First-principles data

r2SCAN meta-GGA predicts that tetragonal La₅MgCu₄ [P4/mmm, No. 123] has a plasma frequency of 4.26 eV, a rms Fermi velocity of 4.58 ×10⁵ m/s, a resistivity times mean free path of 13.6 ×10⁻¹⁶ Ω m², a lowest plasma frequency of 3.65 eV, a highest plasma frequency of 4.53 eV and a resistivity times mean free path along best axis of 11.9 ×10⁻¹⁶ Ω m².

r2SCAN meta-GGA predicts that rhombohedral Ba₂Pt₆BP [R3̄m, No. 166] has an interband ε2 (0.5 eV) of 88, an interband ε2 (0.75 eV) of 44, an interband ε2 (1 eV) of 19, an interband ε2 (1.25 eV) of 17, an interband ε2 (1.5 eV) of 18 and an interband ε2 (2 eV) of 21.

HISS gives BaSiF6 [Fm-3m] (+4.5% biaxial strain in the (001) plane, other dimensions held) a calculated smallest direct gap of 9.653 eV.

r2SCAN meta-GGA predicts that a (1 0 2)-oriented tetragonal TiMoGeSi₃ surface [P4mm, No. 99] has a surface energy of 1.79 J/m2.

r2SCAN meta-GGA gives rhombohedral In₄Al₃P₄As₃ [R3m, No. 160] (1.5 GPa) a volume of 24.0 Å³/atom.

PET-OMat-S (machine-learned potential) predicts that a neutral Hᵢ center in rhombohedral Cr₄SbSe₈ [R3̄m, No. 166] (supercell size: 26 atoms, reference: pure elements) has a formation energy of 0.01 eV.

WC predicts that CaK2I4 [C2/m] has a hole mass (harmonic mean over directions) of 0.915 m_e.

r²SCAN with HSE06 band edges gives a Vac_O center in B-diniobium pentoxide (8f lattice site located at 0.11, 0.45, 0.97) (remark: further charges may be stable) a zero phonon line (hole capture at charge +1) of 3.44 eV, a relaxation energy (hole capture at charge +1) of 0.88 eV, a mean phonon energy (hole capture at charge +1) of 77 meV, a lower bound on the Huang Rhys factor (hole capture at charge +1) of 11.4, a classical barrier to nonradiative capture (hole capture at charge +1) of 1.87 eV and an emission peak if radiative (hole capture at charge +1) of 2.56 eV.